First-principles data

With PET-OMat-S (machine-learned potential), we obtain for monoclinic Al2As3B4PSb2 (Cm) a volume of the conventional unit cell (24 atoms) of 438.3 Å³ and a volume per atom of 18.26 Å³.

With r²SCAN, we obtain for tetragonal La5Se4Tl (I4/m) a volume of the conventional unit cell of 598.7 Å³, a number of formula units Z of 2 and a volume per atom of 29.93 Å³.